DFT results

compound & space group & functional & result \\
\hline
β-Sn3N4 & P63/m & r²SCAN & cell volume (14 atoms) 233.6 Å³ \\
Rh2YLi & Fm-3m & PBE & conventional cell volume (16 atoms) 266.1 Å³ \\